DFT results

We ran DFT-PBEsol on Zn4SeTe2S (Cm) and found that its mean distance from Te to its 4 nearest neighbours is 2.592 Å and its mean distance from S to its 4 nearest neighbours is 2.387 Å.